Calculated properties

- CoGeB2O6 (R-3, rhombohedral): r²SCAN+U isochoric heat capacity (50 K) 9 J/(mol K), isochoric heat capacity (100 K) 43 J/(mol K), isochoric heat capacity (200 K) 108 J/(mol K), isochoric heat capacity (298 K) 149 J/(mol K), isochoric heat capacity (600 K) 209 J/(mol K), isochoric heat capacity (1000 K) 232 J/(mol K)
- RhKF6 (R-3, rhombohedral): r2SCAN meta-GGA isochoric heat capacity (50 K) 52.8 J/(mol K), isochoric heat capacity (100 K) 96.0 J/(mol K), isochoric heat capacity (200 K) 143.2 J/(mol K), isochoric heat capacity (298 K) 166.4 J/(mol K), isochoric heat capacity (600 K) 189.6 J/(mol K), isochoric heat capacity (1000 K) 196.0 J/(mol K)
- RuNd2NaO6 (P2_1/c, monoclinic): r2SCAN meta-GGA isochoric heat capacity (50 K) 34 J/(mol K), isochoric heat capacity (100 K) 86 J/(mol K), isochoric heat capacity (200 K) 161 J/(mol K), isochoric heat capacity (298 K) 199 J/(mol K), isochoric heat capacity (600 K) 234 J/(mol K), isochoric heat capacity (1000 K) 244 J/(mol K)
- IrGaMnO6 (C2/c, monoclinic): r²SCAN+U isochoric heat capacity (50 K) 18.0 J/(mol K), isochoric heat capacity (100 K) 56.7 J/(mol K), isochoric heat capacity (200 K) 126.0 J/(mol K), isochoric heat capacity (298 K) 165.6 J/(mol K), isochoric heat capacity (600 K) 206.1 J/(mol K), isochoric heat capacity (1000 K) 217.8 J/(mol K)
- Li3GaB2O6 (P-1, triclinic): r2SCAN meta-GGA isochoric heat capacity (50 K) 19 J/(mol K), isochoric heat capacity (100 K) 62 J/(mol K), isochoric heat capacity (200 K) 138 J/(mol K), isochoric heat capacity (298 K) 187 J/(mol K), isochoric heat capacity (600 K) 254 J/(mol K), isochoric heat capacity (1000 K) 281 J/(mol K)
- ZnFe3C (R-3m, rhombohedral): r2SCAN meta-GGA isochoric heat capacity (50 K) 20.0 J/(mol K), isochoric heat capacity (100 K) 57.0 J/(mol K), isochoric heat capacity (200 K) 89.0 J/(mol K), isochoric heat capacity (298 K) 103.0 J/(mol K), isochoric heat capacity (600 K) 118.0 J/(mol K), isochoric heat capacity (1000 K) 122.0 J/(mol K)
- orthorhombic dysprosium orthoaluminate (DyAlO3): r2SCAN meta-GGA isochoric heat capacity (50 K) 11.0 J/(mol K), isochoric heat capacity (100 K) 30.0 J/(mol K), isochoric heat capacity (200 K) 67.5 J/(mol K), isochoric heat capacity (298 K) 90.0 J/(mol K), isochoric heat capacity (600 K) 114.0 J/(mol K), isochoric heat capacity (1000 K) 120.5 J/(mol K)
- Gd7YO12 (I212121): r2SCAN meta-GGA isochoric heat capacity (50 K) 74 J/(mol K), isochoric heat capacity (100 K) 188 J/(mol K), isochoric heat capacity (200 K) 344 J/(mol K), isochoric heat capacity (298 K) 414 J/(mol K), isochoric heat capacity (600 K) 474 J/(mol K), isochoric heat capacity (1000 K) 490 J/(mol K)
- SnAl4S7 (Pc, monoclinic): r2SCAN meta-GGA isochoric heat capacity (50 K) 60 J/(mol K), isochoric heat capacity (100 K) 130 J/(mol K), isochoric heat capacity (200 K) 217 J/(mol K), isochoric heat capacity (298 K) 254 J/(mol K), isochoric heat capacity (600 K) 287 J/(mol K), isochoric heat capacity (1000 K) 295 J/(mol K)
- CdO (cadmium monoxide) (F-43m, cubic): r2SCAN meta-GGA isochoric heat capacity (50 K) 14.2 J/(mol K), isochoric heat capacity (100 K) 23.4 J/(mol K), isochoric heat capacity (200 K) 36.4 J/(mol K), isochoric heat capacity (298 K) 42.4 J/(mol K), isochoric heat capacity (600 K) 47.8 J/(mol K), isochoric heat capacity (1000 K) 49.2 J/(mol K); vs measured: CdO (rock-salt, Fm-3m): heat capacity = 43.6 J/(mol K) (298 K)
- Sr2NF (strontium nitride fluoride) (R-3m, rhombohedral): r2SCAN meta-GGA isochoric heat capacity (50 K) 25.2 J/(mol K), isochoric heat capacity (100 K) 58.0 J/(mol K), isochoric heat capacity (200 K) 83.2 J/(mol K), isochoric heat capacity (298 K) 91.2 J/(mol K), isochoric heat capacity (600 K) 97.6 J/(mol K), isochoric heat capacity (1000 K) 98.8 J/(mol K)
- MnCo3Se4 (P-43m, cubic): r2SCAN meta-GGA isochoric heat capacity (50 K) 59.2 J/(mol K), isochoric heat capacity (100 K) 126.4 J/(mol K), isochoric heat capacity (200 K) 175.2 J/(mol K), isochoric heat capacity (298 K) 188.0 J/(mol K), isochoric heat capacity (600 K) 196.8 J/(mol K), isochoric heat capacity (1000 K) 198.4 J/(mol K)
- MoBa2O5 (Pna2_1, orthorhombic): r2SCAN meta-GGA isochoric heat capacity (50 K) 43.2 J/(mol K), isochoric heat capacity (100 K) 86.4 J/(mol K), isochoric heat capacity (200 K) 136.0 J/(mol K), isochoric heat capacity (298 K) 160.8 J/(mol K), isochoric heat capacity (600 K) 187.2 J/(mol K), isochoric heat capacity (1000 K) 195.2 J/(mol K)
- D019 Co3Mo (P6_3/mmc, hexagonal): r2SCAN meta-GGA isochoric heat capacity (50 K) 12.8 J/(mol K), isochoric heat capacity (100 K) 50.0 J/(mol K), isochoric heat capacity (200 K) 82.4 J/(mol K), isochoric heat capacity (298 K) 91.2 J/(mol K), isochoric heat capacity (600 K) 97.6 J/(mol K), isochoric heat capacity (1000 K) 98.8 J/(mol K)
- NdY3S6 (P21/m): r2SCAN meta-GGA isochoric heat capacity (50 K) 55 J/(mol K), isochoric heat capacity (100 K) 139 J/(mol K), isochoric heat capacity (200 K) 210 J/(mol K), isochoric heat capacity (298 K) 230 J/(mol K), isochoric heat capacity (600 K) 244 J/(mol K), isochoric heat capacity (1000 K) 248 J/(mol K)
- CaAl2Si2-type Mg2BaAs2: r²SCAN+rVV10 isochoric heat capacity (50 K) 37.0 J/(mol K), isochoric heat capacity (100 K) 78.5 J/(mol K), isochoric heat capacity (200 K) 109.0 J/(mol K), isochoric heat capacity (298 K) 117.0 J/(mol K), isochoric heat capacity (600 K) 122.5 J/(mol K), isochoric heat capacity (1000 K) 124.0 J/(mol K)
- VKCs2F6 (R-3m, rhombohedral): r²SCAN+U isochoric heat capacity (50 K) 81 J/(mol K), isochoric heat capacity (100 K) 144 J/(mol K), isochoric heat capacity (200 K) 202 J/(mol K), isochoric heat capacity (298 K) 224 J/(mol K), isochoric heat capacity (600 K) 242 J/(mol K), isochoric heat capacity (1000 K) 247 J/(mol K)
- TlFe2S3 (P21/m): r2SCAN meta-GGA isochoric heat capacity (50 K) 52.8 J/(mol K), isochoric heat capacity (100 K) 86.4 J/(mol K), isochoric heat capacity (200 K) 123.0 J/(mol K), isochoric heat capacity (298 K) 136.2 J/(mol K), isochoric heat capacity (600 K) 145.8 J/(mol K), isochoric heat capacity (1000 K) 148.2 J/(mol K)
- Co2LaAs2 (I4/mmm, tetragonal): r2SCAN meta-GGA isochoric heat capacity (50 K) 36.0 J/(mol K), isochoric heat capacity (100 K) 79.0 J/(mol K), isochoric heat capacity (200 K) 109.0 J/(mol K), isochoric heat capacity (298 K) 117.5 J/(mol K), isochoric heat capacity (600 K) 123.0 J/(mol K), isochoric heat capacity (1000 K) 124.0 J/(mol K)
- Mn2(PO4)F (manganese(II) phosphate fluoride) (C2/c, monoclinic): r²SCAN+U isochoric heat capacity (50 K) 25.6 J/(mol K), isochoric heat capacity (100 K) 68.0 J/(mol K), isochoric heat capacity (200 K) 117.6 J/(mol K), isochoric heat capacity (298 K) 144.0 J/(mol K), isochoric heat capacity (600 K) 178.4 J/(mol K), isochoric heat capacity (1000 K) 191.2 J/(mol K)
- Cs6OCl4 (R-3c): r²SCAN+rVV10 isochoric heat capacity (50 K) 168 J/(mol K), isochoric heat capacity (100 K) 232 J/(mol K), isochoric heat capacity (200 K) 262 J/(mol K), isochoric heat capacity (298 K) 268 J/(mol K), isochoric heat capacity (600 K) 273 J/(mol K), isochoric heat capacity (1000 K) 274 J/(mol K)
- ordered Hg0.125Cd0.875Te (F-43m, cubic): r²SCAN+rVV10 isochoric heat capacity (50 K) 27.0 J/(mol K), isochoric heat capacity (100 K) 41.0 J/(mol K), isochoric heat capacity (200 K) 47.4 J/(mol K), isochoric heat capacity (298 K) 48.8 J/(mol K), isochoric heat capacity (600 K) 49.6 J/(mol K), isochoric heat capacity (1000 K) 49.8 J/(mol K)
- NiAgSrF6 (P2_1/c, monoclinic): r²SCAN+U isochoric heat capacity (50 K) 46.8 J/(mol K), isochoric heat capacity (100 K) 107.1 J/(mol K), isochoric heat capacity (200 K) 173.7 J/(mol K), isochoric heat capacity (298 K) 198.0 J/(mol K), isochoric heat capacity (600 K) 217.8 J/(mol K), isochoric heat capacity (1000 K) 222.3 J/(mol K)
- SrCu(OH)4·H2O (P2/c, monoclinic): r2SCAN meta-GGA isochoric heat capacity (50 K) 35 J/(mol K), isochoric heat capacity (100 K) 84 J/(mol K), isochoric heat capacity (200 K) 150 J/(mol K), isochoric heat capacity (298 K) 188 J/(mol K), isochoric heat capacity (600 K) 240 J/(mol K), isochoric heat capacity (1000 K) 268 J/(mol K)